Computed values

Hg9Te (P21)
functional: DFT-r2SCAN
net magnetic moment: 0.00 μB per formula unit

V6Fe7 (R-3m, No. 166)
functional: SOGGA
remark: doubtful
net magnetic moment: 7.07 μB per formula unit

ScNb2B2 (P4/mbm)
functional: DFT-r2SCAN
net magnetic moment: 0.00 μB per formula unit

BaAg2GeTe4 (I222)
functional: HSEsol
net magnetic moment: 0.00 μB per formula unit